First-principles data

At the DFT (r2SCAN) level, YIn2 (I4_1/amd, No. 141) shows a field gradient Vzz (Y) of -0.81 ×10²¹ V/m² and a field gradient's asymmetry (Y) of 0.76. At the r²SCAN+U level, CsCaPuBr6 (P-31c, No. 163) shows a magnetic moment of 0.56 μB per atom.